First-principles data

We ran hybrid DFT (HSE06) on C$_{11}$H$_{10}$Cu$_2$I$_2$N$_2$S in P-1, no. 2 and found that its calculated least direct gap is 2.79 eV, its calculated band gap with spin-orbit coupling is 2.71 eV and its calculated least direct gap with spin-orbit coupling is 2.73 eV.
When InNb$_4$Hf in Cmmm, no. 65 is calculated with DFT (r2SCAN), the quadrupole coupling size (In) is 69.3 MHz and the highest NQR line (In) is 10.8 MHz.
We ran r2SCAN+U on Mn$_2$ZnCuBa$_2$F$_{14}$ in C2/c, no. 15 and found that its density is 4.94 g/cm³.
We ran r2SCAN+rVV10 with HSE06 band edges on interstitial S in 1T-hafnium disulphide (in the growth that favours it most) and found that its formation energy with Fermi level at valence band top (charge +1) is 1.46 eV, its formation energy with Fermi level at valence band top (charge 0) is 1.53 eV, its formation energy with Fermi level at valence band top (charge -1) is 4.07 eV and its formation energy with Fermi level at valence band top (charge -2) is 5.18 eV.